When ScGaAl₂S₆ (No. 15) is calculated with r²SCAN, the rms displacement along one axis at 298 K (Sc) is 0.099 Å, the rms displacement along one axis at 298 K (Ga) is 0.131 Å, the rms displacement along one axis at 298 K (Al) is 0.092 Å and the rms displacement along one axis at 298 K (S) is 0.100 Å.